rubidium ditungstate in P21/c, #14 | TASK | excess of the minimum direct energy gap over E_g (DFT, TASK functional) 0.52 eV
CsInGe2I6 in R3 | TASK | excess of the minimum direct energy gap over E_g (DFT, TASK functional) 0.00 eV